DFT results

| formula | space group | theory | Vickers hardness H_V from an empirical formula [GPa] | longitudinal sound velocity v_l (polycrystalline) [km/s] | v_t (polycrystal) [km/s] | Θ_D (elastic) [K] |
|---|---|---|---|---|---|---|
| GaB3N4 | P-43m | BEEF-vdW | 34.92 | 11.57 | 7.171 | 1214 |